- TiPdGe [Pnma, #62]: r2SCAN with spin–orbit coupling (remark: The undoped crystal's own electrons and holes change the coefficient by 10 μV/K or more up to 10²⁰ per cm³ at 300 K, up to 10²¹ at 600 K and up to 10²¹ at 900 K, and the second set's often at heavier doping and lower temperature too. Those values hang on the overlap, and on giving electrons and holes the same relaxation time. HSE06 gives these bands no gap) undoped Seebeck coefficient (a, 300 K) 61 μV/K, undoped Seebeck coefficient (a, 600 K) 58 μV/K, undoped Seebeck coefficient (a, 900 K) 42 μV/K, undoped Seebeck coefficient (b, 300 K) -7 μV/K, undoped Seebeck coefficient (b, 600 K) -3 μV/K, undoped Seebeck coefficient (b, 900 K) 15 μV/K
- La2AlSi2 [P4/mbm, #127]: r2SCAN shear modulus 46.8 GPa, Young's modulus 114 GPa, Poisson ratio 0.22, density 5.05 g/cm³, hydrostatic bulk modulus 63.1 GPa, universal anisotropy index 1.6
- Sr2AmSbO6 [P21/c]: r2SCAN mean electron effective mass 9.80 electron masses
- MnCo2CSn [P4/mmm, #123], Ni_Co defect, 1 of 12 replaced: HSE06 (remark: doubtful: the cells may be in different spin or electronic states, so their differences needn't come from the stated change) density of states within about 0.4 eV of the Fermi level 0.252 states/eV per atom, spin polarisation near the Fermi level -24.43 %, net spin moment of the cell 29.14 μB, largest spin moment on one atom 2.914 μB
- NaLiCu2F8 [I422, #97]: r2SCAN with spin–orbit coupling valence spin splitting 0.00 meV, conduction spin splitting 0.00 meV
- Ti8AlC4 [I4/m, #87]: r2SCAN electron phonon coupling lambda 0.36, three lowest branches share of lambda 15 %, superconducting temperature 0.20 K, superconducting temperature anisotropic 0.22 K, superconducting temperature by McMillan's formula 0.23 K, superconducting temperature by Allen and Dynes formula 0.23 K
- ScGe3N5 [P6_3/mmc, #194]: r2SCAN net magnetic moment 0.00 μB per atom
- AgGaTeS [Cc]: r2SCAN with spin–orbit coupling (remark: The undoped crystal's own electrons and holes change the coefficient by 10 μV/K or more up to 10¹⁸ per cm³ at 900 K, and the second set's often at heavier doping and lower temperature too. Those values hang on the gap, and on giving electrons and holes the same relaxation time. r2SCAN usually makes a gap too narrow. HSE06 gives these bands a gap of 1.58 eV) undoped Seebeck coefficient (600 K) -574 μV/K, undoped Seebeck coefficient (900 K) -446 μV/K
- K2SiP2 [Ibam, #72], T = 600 K: r2SCAN+rVV10 median speed (heat carriers along the best direction) 3.5 km/s, median lifetime (heat carriers along the best direction) 1.2 ps
- BaAl(BO3)F2 (BABF) [P-62c, #190], O_F defect, at the defect's most favorable μ limit: r2SCAN with HSE06 band edges formation energy with Fermi level at valence band top (charge +1) 0.06 eV, formation energy with Fermi level at valence band top (charge 0) 1.72 eV, formation energy with Fermi level at valence band top (charge -1) 4.63 eV
- AgPdGaO4(001) slab [Imma, #74], half a layer of Ag termination above 2 O, from the bulk band edges: r2SCAN surface electron affinity 4.92 eV
- V3MnRu2 [P4/mmm, #123]: r2SCAN field gradient Vzz (Mn) 0.08 ×10²¹ V/m², field gradient's asymmetry (Mn) 0.00, quadrupole coupling size (Mn) 0.640 MHz, highest NQR line (Mn) 0.192 MHz, field gradient Vzz (Ru) 0.36 ×10²¹ V/m², field gradient's asymmetry (Ru) 0.00
- C36 ThMg2: r2SCAN nearest neighbours (Mg–Mg) 2.94 Å, nearest neighbours (Th–Th) 3.50 Å, nearest neighbours (Th–Mg) 3.51 Å
- Ga3O3(PO4) [R3m, #160]: r2SCAN rms displacement along one axis at 0 K (Ga) 0.036 Å, rms displacement along one axis at 0 K (P) 0.039 Å, rms displacement along one axis at 0 K (O) 0.057 Å
- LiYF4 (YLF) [I4_1/a, #88], T = 600 K: r2SCAN median free path (heat carriers) 13 nm, median speed (heat carriers) 2.8 km/s, median lifetime (heat carriers) 3.9 ps
- Ti2Rh9Ir [P4/mmm]: r2SCAN shear modulus 153 GPa, Young's modulus 385 GPa, Poisson ratio 0.26, density 12.1 g/cm³, hydrostatic bulk modulus 268 GPa, universal anisotropy index 0.30
- Sr2Ag4SnGe3 [P-4m2, #115]: r2SCAN nearest neighbours (Ag–Ge) 2.56 Å, nearest neighbours (Ag–Sn) 2.78 Å, nearest neighbours (Sr–Ge) 3.39 Å
- C2H4K2N2O5 [P2_1/c, #14]: r2SCAN+rVV10 bulk modulus 25 GPa
- Na3AuS2 [R32, #155]: SG4 (remark: doubtful: the cell is unstable against strain in DFT) elastic constant C11 29.13 GPa, elastic constant C12 23.05 GPa, elastic constant C13 16.53 GPa, elastic constant C33 32.89 GPa, elastic constant C44 -4.52 GPa
- TaPtB [Cmcm, #63]: r2SCAN states at the Fermi level 0.29 per eV per atom
- Ca2Rh5GaB2 [P4/mbm, #127]: r2SCAN nearest neighbours (Rh–B) 2.19 Å, nearest neighbours (Rh–Ga) 2.67 Å, nearest neighbours (Ca–B) 2.72 Å
- hexagonal ditantalum nitride(11-21) slab [P-31m, #162]: r2SCAN work function 4.18 eV
- Cs2PSe5 [P-1], (001) surface, ending in Se over Cs, from the bulk band edges: r2SCAN+rVV10 surface ionization energy 4.34 eV
- Mg2CuN [Cmcm, #63]: r2SCAN reflectance (450 nm) 40 %, reflectance (550 nm) 43 %, reflectance (633 nm) 60 %, reflectance (650 nm) 63 %
- TiRh6Ge [P4/mmm, #123]: r2SCAN interband ε2 (0.5 eV) 59, interband ε2 (0.75 eV) 53, interband ε2 (1 eV) 59, interband ε2 (1.25 eV) 51, interband ε2 (1.5 eV) 48, interband ε2 (2 eV) 47
- Sr2GeN2F2 [P-3m1, #164]: PBEsol shear modulus (Hill average) 12.65 GPa, Young's modulus (Hill average) 35.52 GPa, elastic constant C11 86.81 GPa, elastic constant C12 37.74 GPa, elastic constant C13 47.28 GPa
- CaSc2O4 [Pnma], +4.5% uniaxial strain along [010], other dimensions held: PBE0 computed band gap 5.94 eV
- Sr2Cu3NiAs4 [P-4m2], neutral As vacancy (site 2 of 3), 30-atom cell, from the pure elements: rev-vdW-DF2 (remark: doubtful: it includes the strain energy of another functional's geometry) formation energy 0.71 eV
- Y3Ir2PtSn3 [P-62m, #189]: r2SCAN mean Bader basin volume (Y) 14.8 Å³, mean Bader basin volume (Ir) 28.1 Å³, mean Bader basin volume (Pt) 24.4 Å³, mean Bader basin volume (Sn) 22.0 Å³
- FeIr3O6 [R3, #146]: r2SCAN+U computed least direct gap 0.70 eV
- bilayer Ruddlesden-Popper Sr3Mo2O7: r2SCAN computed band gap 0.00 eV
- Ba2SrPd4Sb3 [P-4m2]: r2SCAN+rVV10 states at Fermi level with spin-orbit coupling 0.43 per eV per atom